Calculated properties

LaNa$_3$S$_3$ in R-3, no. 148; r2SCAN meta-GGA (remark: doubtful); mean electron mass: 1.41 electron masses
CdAlSbS in R3m, no. 160; AK13; mean electron mass: 0.28 electron masses